Crystal  Symmetry  Theory  Result
Sn6NiDy2  Cmmm  r2SCAN  volume of the unit cell 432.2 Å³; number of atoms in the cell 18
Au4Ca3Ba  P2/c  PBE  volume of the unit cell 446.7 Å³; number of formula units Z 2
Rh5Si3  Pbam  HSE06  volume of the unit cell (16 atoms) 208.3 Å³
α-Ta2C  -  vdW-DF-cx  volume of the unit cell 40.98 Å³; number of formula units Z 1
SiCO4  Pmn21  r²SCAN+rVV10  volume of the unit cell (48 atoms) 686.4 Å³
AgYBaS3  Cmcm  r2SCAN  volume of the unit cell (24 atoms) 586.8 Å³; volume per atom 24.45 Å³
Zn3Cd2SeSTe3  Cm  PET-MAD-S 1.6+D3(BJ) (machine-learned potential)  volume of the unit cell 1095 Å³; number of formula units Z 4
CoNaCsI4  P21/m  r²SCAN+U+rVV10  volume of the unit cell (14 atoms) 563.8 Å³
orthorhombic InS  -  PBEsol  volume of the unit cell 184.7 Å³; number of atoms in the cell 8
Hf4SiN3  P63/mmc  PBEsol  volume of the unit cell 207.4 Å³; number of formula units Z 2; volume per atom 12.96 Å³
ZnPbSe2  I-42d  PBEsol  volume of the unit cell 409.5 Å³; number of formula units Z 4
W3TeSe2S3  Cm  r²SCAN+rVV10  volume of the unit cell (18 atoms) 371.0 Å³
Al5Ni2IrRu2  P4mm  PET-OMat-S (machine-learned potential)  volume of the unit cell (10 atoms) 130.1 Å³
Ti3Al4C6  R-3m  r2SCAN  volume of the unit cell (hexagonal axes) 421.2 Å³; number of formula units Z 3
BaCl2O8  Fddd  r2SCAN  volume of the unit cell (Z = 8) 1227 Å³; volume per atom 13.94 Å³
Al2AgBa2O6  C2/m  SevenNet-l3i5 (machine-learned potential)  volume of the unit cell (Z = 2) 391.3 Å³
AsB3  Cm  rVV10  volume of the unit cell (8 atoms) 104.0 Å³
Ta4Ti6Sc3NaNS25  P3  r2SCAN  volume of the unit cell (Z = 1) 927.6 Å³
In2SiTe5  Cmc21  r²SCAN+rVV10  volume of the unit cell 1106 Å³; number of formula units Z 4; volume per atom 34.55 Å³
ScNiGa  Imma  PET-OMat-S (machine-learned potential)  volume of the unit cell 184.5 Å³; number of atoms in the cell 12; volume per atom 15.38 Å³
NaLuS2  R-3m  r2SCAN  volume of the unit cell (hexagonal axes) 259.2 Å³; number of atoms in the cell 12; volume per atom 21.60 Å³
MnTaF7  Imma  r²SCAN+U  volume of the unit cell (Z = 4) 623.9 Å³
ScLaP2  P4/mmm  r2SCAN  volume of the unit cell 95.12 Å³; number of formula units Z 1; volume per atom 23.78 Å³
TiTa11WSi3B14  Pmmn  r2SCAN  volume of the unit cell (60 atoms) 660.0 Å³
ordered CdSe0.75Te0.25  Cm  PET-OMAD-S+D3(BJ) (machine-learned potential)  volume of the unit cell (16 atoms) 457.7 Å³; volume per atom 28.60 Å³
BaAu2O4  I41/a  r²SCAN+rVV10  volume of the unit cell 423.1 Å³; number of atoms in the cell 28
In4NAs2Sb  P3m1  r²SCAN+SOC  volume of the unit cell (8 atoms) 212.1 Å³
Rb4TeSe  P4/mmm  SevenNet-0 (machine-learned potential)  volume of the unit cell 293.0 Å³; number of formula units Z 1
Sc2TiN3  Immm  PET-OMAD-S (machine-learned potential)  volume of the unit cell (Z = 2) 124.8 Å³
Al3GaZnMgO8  R3m  PBEsol  volume of the unit cell (hexagonal axes) 408.6 Å³; number of formula units Z 3; volume per atom 9.730 Å³
ordered Rb0.5Na0.5NiCl4  R-3  r²SCAN+U+rVV10  volume of the unit cell (hexagonal axes) 931.0 Å³; number of atoms in the cell 36
ordered Hf0.2Zr0.8S0.6Se1.4  P3m1  r²SCAN+rVV10  volume of the unit cell 370.6 Å³; number of atoms in the cell 15